Computed values

compound & space group & system & functional & volume per atom [Å³ per atom] \\
\hline
rhombohedral Al6TeO12 & R-3 & - & r2SCAN & 9 \\
monoclinic ordered In0.25Al0.75Sb0.5As0.5 & Cm & - & rSCAN & 27 \\
orthorhombic ordered Ga0.5Al0.5I2 & Pnna & - & HSE06 & 48 \\
orthorhombic Mg3Ga6As8 & Pmm2 & - & r2SCAN & 23 \\
trigonal InGaAlN3 & P3m1 & - & N12 & 12 \\
orthorhombic HfTi2N2 & Immm & external pressure of 10 GPa & PET-OMat-S (machine-learned potential) & 12 \\
monoclinic La6NiIr2 & P21/c & - & r2SCAN & 30 \\
tetragonal ordered HgGe0.5Si0.5Bi2 & I-4 & - & rev-vdW-DF2 & 36 \\
Sc5Pb4 & C2/m & - & PBEsol & 24 \\
orthorhombic La3Ag2Zn2Si4 & Immm & - & r2SCAN & 21 \\
monoclinic La3Ge2S8I & C2/c & - & r²SCAN+rVV10 & 25 \\
monoclinic Li2Ba3I8 & C2/m & - & r²SCAN+rVV10 & 45 \\